Computed values

formula & space group & functional & fixed-lattice dE_VBM/dT at 300 K [meV/K] & fixed-lattice zero-point renormalisation of the valence band edge [meV] & VBM renormalization at 300 K without thermal expansion [meV] \\
\hline
orthorhombic SrB₂Se₆ & Cmc2₁ & r2SCAN & 0.41 & 67 & 164 \\